Simulation summary

r2SCAN0 predicts that AgCuInGaSe4 [I-4] (+1% biaxial strain in the (100) plane) has a calculated minimum direct band gap of 1.907 eV.

HSE06 hybrid DFT predicts that Cl6 Cs1 Cu1 Pd1 Rb1 [I-4m2] has a cell volume per atom of 26.2 Å3/atom.

r2SCAN meta-GGA gives Ca3 Mg7 Rh4 [C2/m] a real permittivity ε′ at 633 nm of -9.2 and an optical dielectric constant (imaginary part, 633 nm) of 16.

r2SCAN meta-GGA gives DyOsB2 [Pnma] (remark: 4f levels left out) a calculated band gap including spin-orbit coupling of 0.00 eV.

DFT-LDA predicts that K3 O4 Sb1 [P-43n] (remark: doubtful) has a direction-averaged hole mass mh (harmonic mean) of 8.001 m0.

r2SCAN+rVV10 predicts that hexagonal Ti(0001) deposited on 413 MAX phase AlTi4N3(0001) has a work per unit area to separate the interface into two free surfaces of 4.84 J m-2, a minimum distance across the interface d_min of 2.93 Å and a work function of Ti minus that of AlTi4N3 of -0.277 eV.

r2SCAN meta-GGA gives CaPdIO6 [P-31c] a net magnetic moment μ of 0.00 Bohr magnetons per atom.

r2SCAN with HSE06 band edges gives substitutional sulfur on the oxygen site in In3 O4 P1 [P6_3] (site 2b at 1/3 2/3 0.19, in the growth that favours it most) (remark: further charges may be stable) a defect formation energy of the 0 charge state for EF at the valence band edge of 1.16 eV, a defect formation energy of the -1 charge state for EF at the valence band edge of 2.31 eV and a defect formation energy of the -2 charge state for EF at the valence band edge of 3.33 eV.

r2SCAN with spin–orbit coupling gives Mn2CoGaC [P4/mmm] a Co orbital moment for magnetization along the c axis of 0.069 μB and a Co orbital moment for magnetization along the a axis of 0.041 μB.

r2SCAN meta-GGA predicts that C1 Si6 Sn1 [P3m1] (at 10 GPa) has a lowest zone-center optical phonon frequency (negative if imaginary) of 40.41 cm-1.

r2SCAN meta-GGA predicts that BaSrCu3AmO7 [Pmm2] has a formation energy of -1.97 eV/atom.

r2SCAN+U predicts that Co2 Cr1 O24 P6 V3 [P1] has an elastic tensor component C44 of 63.1 GPa, an elastic tensor component C55 of 47.4 GPa, an elastic tensor component C66 of 59.7 GPa, an elastic tensor component C14 of 5.9 GPa, an elastic tensor component C15 of 5.8 GPa and an elastic tensor component C16 of -4.1 GPa.

r2SCAN meta-GGA gives the (100) surface of Ca4MgAl2Si3O14 [P1] (ending in 2 Ca (out of 3 Ca) over O and, on the other side, ending in Ca (out of 3 Ca) over Ca) a mean surface energy γ of 1.13 J m-2 and a tensile surface stress averaged over both faces and all in-plane directions of -2.0 N/m.

r2SCAN meta-GGA gives Al5 Ca1 [P6/mmm] a cell volume per atom of 19.7 Å3/atom.

r2SCAN+rVV10 gives the 121Sb Mössbauer spectrum of Mg1 Sb2 Se4 [Cmc2_1] a mean IS (vs. InSb) of -6.11 mm/s.

r2SCAN meta-GGA predicts that In2 La2 Zn15 [R-3m] has an electric field gradient Vzz at In of -7.80 ×10²¹ V/m², a (Vxx − Vyy)/Vzz at the In site of 0.00, an absolute value of the nuclear quadrupole coupling constant of indium of 146 MHz and a maximum indium nuclear quadrupole resonance (NQR) frequency of 24.3 MHz.